Calculated properties

Q: What does r²SCAN give for Y6TeSe2S3 [C2/m]?
A: The interband ε2 (3 eV) is 2.8 and the interband ε2 (5 eV) is 6.5.

Task: estimate the r2SCAN+rVV10 result for PbCl3 [Pmmn].
Answer: interband ε2 (3 eV) 0.10 and interband ε2 (5 eV) 3.8